Computed values

hexagonal Ca2RuGa3 (space group P6_3/mmc) was studied in r2SCAN, where its C_abs/V of a small sphere in water (400–700 nm) equals 15 μm²/μm³ and its C_abs/V of a small sphere in water (700–1350 nm) equals 6.4 μm²/μm³.
ScNi2Ir (space group P4/mmm) was studied in r2SCAN, where its C_abs/V of a small sphere in water (400–700 nm) equals 11 μm²/μm³ and its C_abs/V of a small sphere in water (700–1350 nm) equals 4.3 μm²/μm³.
Within r2SCAN, Ca4PdAg (space group P4/mcc) is found to have a C_abs/V of a small sphere in water (400–700 nm) of 60 μm²/μm³ and a C_abs/V of a small sphere in water (700–1350 nm) of 4.6 μm²/μm³.
Within r2SCAN, orthorhombic ScPtGaGe (space group Cmc2_1) is found to have a C_abs/V of a small sphere in water (400–700 nm) of 12 μm²/μm³ and a C_abs/V of a small sphere in water (700–1350 nm) of 4.4 μm²/μm³.
Au2ZnAl6 (space group Immm) was studied in r2SCAN, where its C_abs/V of a small sphere in water (400–700 nm) equals 9.4 μm²/μm³ and its C_abs/V of a small sphere in water (700–1350 nm) equals 11 μm²/μm³.
tetragonal Sn3Te (space group P4/mmm) was studied in r2SCAN+rVV10, where its C_abs/V of a small sphere in water (400–700 nm) equals 7.3 μm²/μm³ and its C_abs/V of a small sphere in water (700–1350 nm) equals 3.0 μm²/μm³.
monoclinic NiInTaSe3 (space group P2_1/m) was studied in r2SCAN, where its C_abs/V of a small sphere in water (400–700 nm) equals 9.6 μm²/μm³ and its C_abs/V of a small sphere in water (700–1350 nm) equals 3.2 μm²/μm³.
YPt4Al (space group Cmmm) was studied in r2SCAN, where its C_abs/V of a small sphere in water (400–700 nm) equals 18 μm²/μm³ and its C_abs/V of a small sphere in water (700–1350 nm) equals 5.3 μm²/μm³.
tetragonal VNi9Si2 (space group P4/mmm) was studied in r2SCAN, where its C_abs/V of a small sphere in water (400–700 nm) equals 12 μm²/μm³ and its C_abs/V of a small sphere in water (700–1350 nm) equals 2.5 μm²/μm³.
rhombohedral Ca3Ni7Ga2 (space group R-3m) was studied in r2SCAN, where its C_abs/V of a small sphere in water (400–700 nm) equals 24 μm²/μm³ and its C_abs/V of a small sphere in water (700–1350 nm) equals 4.6 μm²/μm³.
cubic VFe2Co (space group F-43m) was studied in r2SCAN, where its C_abs/V of a small sphere in water (400–700 nm) equals 8.7 μm²/μm³ and its C_abs/V of a small sphere in water (700–1350 nm) equals 4.3 μm²/μm³.
Within r2SCAN, Mn4AlSiC2 (space group P-6m2) is found to have a C_abs/V of a small sphere in water (400–700 nm) of 12 μm²/μm³ and a C_abs/V of a small sphere in water (700–1350 nm) of 3.8 μm²/μm³.
tetragonal Sc2Mg (space group I4/mmm) was studied in r2SCAN, where its C_abs/V of a small sphere in water (400–700 nm) equals 24 μm²/μm³ and its C_abs/V of a small sphere in water (700–1350 nm) equals 6.1 μm²/μm³.
monoclinic Ca2LaNi4Al2 (space group C2/m) was studied in r2SCAN, where its C_abs/V of a small sphere in water (400–700 nm) equals 21 μm²/μm³ and its C_abs/V of a small sphere in water (700–1350 nm) equals 6.0 μm²/μm³.
Within r2SCAN, orthorhombic La2Ni5Ga3 (space group Ibam) is found to have a C_abs/V of a small sphere in water (400–700 nm) of 19 μm²/μm³ and a C_abs/V of a small sphere in water (700–1350 nm) of 4.6 μm²/μm³.
Within r2SCAN, orthorhombic La2Pd6GaSi (space group Pmmn) is found to have a C_abs/V of a small sphere in water (400–700 nm) of 20 μm²/μm³ and a C_abs/V of a small sphere in water (700–1350 nm) of 5.6 μm²/μm³.
Within r2SCAN, tetragonal Pt8In2Sb (space group P4/mmm) is found to have a C_abs/V of a small sphere in water (400–700 nm) of 13 μm²/μm³ and a C_abs/V of a small sphere in water (700–1350 nm) of 2.3 μm²/μm³.
Within r2SCAN, orthorhombic MgAg7Zn5 (space group Imm2) is found to have a C_abs/V of a small sphere in water (400–700 nm) of 12 μm²/μm³ and a C_abs/V of a small sphere in water (700–1350 nm) of 3.2 μm²/μm³.
Within r2SCAN, hexagonal SrPd2Pt3 (space group P6/mmm) is found to have a C_abs/V of a small sphere in water (400–700 nm) of 16 μm²/μm³ and a C_abs/V of a small sphere in water (700–1350 nm) of 4.2 μm²/μm³.
Within r2SCAN, tetragonal Fe4CoB2P (space group I4/mcm) is found to have a C_abs/V of a small sphere in water (400–700 nm) of 16 μm²/μm³ and a C_abs/V of a small sphere in water (700–1350 nm) of 5.9 μm²/μm³.
Within r2SCAN, V4Si2CN (space group P-3m1) is found to have a C_abs/V of a small sphere in water (400–700 nm) of 16 μm²/μm³ and a C_abs/V of a small sphere in water (700–1350 nm) of 4.2 μm²/μm³.
tetragonal CeIr2B2C (space group I4/mmm) was studied in r2SCAN, where its C_abs/V of a small sphere in water (400–700 nm) equals 14 μm²/μm³ and its C_abs/V of a small sphere in water (700–1350 nm) equals 4.4 μm²/μm³.
Within r2SCAN, tetragonal Ba2PaZrO6 (space group P4/mmm) is found to have a C_abs/V of a small sphere in water (400–700 nm) of 1.2 μm²/μm³ and a C_abs/V of a small sphere in water (700–1350 nm) of 1.8 μm²/μm³.
Within r2SCAN, orthorhombic Ca3Ga2Ge3 (space group Cmcm) is found to have a C_abs/V of a small sphere in water (400–700 nm) of 12 μm²/μm³ and a C_abs/V of a small sphere in water (700–1350 nm) of 6.9 μm²/μm³.
Within r2SCAN, tetragonal Rh2ZnAl (space group P4/mmm) is found to have a C_abs/V of a small sphere in water (400–700 nm) of 18 μm²/μm³ and a C_abs/V of a small sphere in water (700–1350 nm) of 7.8 μm²/μm³.
tetragonal UNiSb2 (space group P4/nmm) was studied in r2SCAN, where its C_abs/V of a small sphere in water (400–700 nm) equals 16 μm²/μm³ and its C_abs/V of a small sphere in water (700–1350 nm) equals 4.9 μm²/μm³.
hexagonal CaPdGa (space group P-62m) was studied in r2SCAN, where its C_abs/V of a small sphere in water (400–700 nm) equals 27 μm²/μm³ and its C_abs/V of a small sphere in water (700–1350 nm) equals 5.3 μm²/μm³.
Ni2FeSi (space group P4/mmm) was studied in r2SCAN, where its C_abs/V of a small sphere in water (400–700 nm) equals 13 μm²/μm³ and its C_abs/V of a small sphere in water (700–1350 nm) equals 3.2 μm²/μm³.
Within r2SCAN, tetragonal HfCuGa2 (space group P4/mmm) is found to have a C_abs/V of a small sphere in water (400–700 nm) of 12 μm²/μm³ and a C_abs/V of a small sphere in water (700–1350 nm) of 6.4 μm²/μm³.
Within r2SCAN, hexagonal RuAl5 (space group P-62m) is found to have a C_abs/V of a small sphere in water (400–700 nm) of 6.3 μm²/μm³ and a C_abs/V of a small sphere in water (700–1350 nm) of 2.2 μm²/μm³.
Within r2SCAN, orthorhombic Ba3Al2Sn2 (space group Immm) is found to have a C_abs/V of a small sphere in water (400–700 nm) of 13 μm²/μm³ and a C_abs/V of a small sphere in water (700–1350 nm) of 4.2 μm²/μm³.
Within r2SCAN, tetragonal Y2Ni3AgSn4 (space group P-4m2) is found to have a C_abs/V of a small sphere in water (400–700 nm) of 18 μm²/μm³ and a C_abs/V of a small sphere in water (700–1350 nm) of 7.7 μm²/μm³.